DFT results

MnFe2MgN (space group P4/mmm), +2% biaxial strain in the (001) plane / MACE-MPA-0 (machine-learned potential) / energy relative to the unstrained cell: 8.560 meV/atom / mean in-plane stress, positive in tension: 5.596 GPa